Simulation summary

crystal, symmetry, theory, result
SrGaSi, "P-6m2, #187", r²SCAN, Sr-4d N(E_F) per eV per Sr atom 0.49; Ga-4s N(E_F) per eV per Ga atom 0.025; Ga-4p N(E_F) per eV per Ga atom 0.23; Si-3p N(E_F) per eV per Si atom 0.16
Sc3RuRh2Al3, "P-62m, #189", r²SCAN, Sc-3d N(E_F) per eV per Sc atom 0.85; Ru-4d N(E_F) per eV per Ru atom 0.52; Rh-4d N(E_F) per eV per Rh atom 0.48; Al-3p N(E_F) per eV per Al atom 0.65
Sc6GeSi2S3, "C2/m, #12", r²SCAN, Sc-3d N(E_F) per eV per Sc atom 0.29; Ge-4s N(E_F) per eV per Ge atom 0.001; Ge-4p N(E_F) per eV per Ge atom 0.29; Si-3p N(E_F) per eV per Si atom 0.28; S-3p N(E_F) per eV per S atom 0.045
Ru2SnSi, "P4/mmm, #123", r²SCAN, Ru-4d N(E_F) per eV per Ru atom 0.35; Sn-5s N(E_F) per eV per Sn atom 0.073; Sn-5p N(E_F) per eV per Sn atom 0.13; Si-3p N(E_F) per eV per Si atom 0.070
Y2Te, Pnma, r2SCAN+rVV10, Y-4d N(E_F) per eV per Y atom 0.85; Te-5s N(E_F) per eV per Te atom 0.010; Te-5p N(E_F) per eV per Te atom 0.054
Y3RhPt2GaSn2, "Amm2, #38", r²SCAN, Sn-5p N(E_F) per eV per Sn atom 0.39
Nd5Co21B4, "P6/mmm, #191", r²SCAN, Nd-5d N(E_F) per eV per Nd atom 0.32; Co-3d N(E_F) per eV per Co atom 0.86; B-2p N(E_F) per eV per B atom 0.20
D024 ThPd3, -, r²SCAN, Th-6d N(E_F) per eV per Th atom 0.32; Th-5f N(E_F) per eV per Th atom 0.087; Pd-4d N(E_F) per eV per Pd atom 0.063
V3Al, P21/m, r²SCAN, V-3d N(E_F) per eV per V atom 0.94; Al-3p N(E_F) per eV per Al atom 0.16
ZnHf4N3, "P63/mmc, #194", r²SCAN, Zn-3d N(E_F) per eV per Zn atom 0.027; Hf-5d N(E_F) per eV per Hf atom 0.52; N-2p N(E_F) per eV per N atom 0.069
Zr4In3Al, "P4/mmm, #123", r²SCAN, Zr-4d N(E_F) per eV per Zr atom 0.91; In-5s N(E_F) per eV per In atom 0.023; In-5p N(E_F) per eV per In atom 0.19; Al-3p N(E_F) per eV per Al atom 0.19
Sr4IrZn3, "Pmm2, #25", r²SCAN, Sr-4d N(E_F) per eV per Sr atom 0.67; Ir-5d N(E_F) per eV per Ir atom 0.36; Zn-3d N(E_F) per eV per Zn atom 0.008
ZnInGa4, "C2/m, #12", r²SCAN, Zn-3d N(E_F) per eV per Zn atom 0.012; In-5s N(E_F) per eV per In atom 0.12; In-5p N(E_F) per eV per In atom 0.25; Ga-4s N(E_F) per eV per Ga atom 0.092; Ga-4p N(E_F) per eV per Ga atom 0.31
Mn4RhPd3, "Pmmm, #47", r²SCAN, Mn-3d N(E_F) per eV per Mn atom 0.21; Rh-4d N(E_F) per eV per Rh atom 0.88; Pd-4d N(E_F) per eV per Pd atom 0.10
Sc3CoBi, P21/m, r²SCAN, Sc-3d N(E_F) per eV per Sc atom 0.71; Co-3d N(E_F) per eV per Co atom 0.46; Bi-6s N(E_F) per eV per Bi atom 0.010; Bi-6p N(E_F) per eV per Bi atom 0.12
Rb3LiU2Se6, "C2/m, #12", r2SCAN+rVV10, U-6d N(E_F) per eV per U atom 0.057; U-5f N(E_F) per eV per U atom 0.95; Se-4p N(E_F) per eV per Se atom 0.045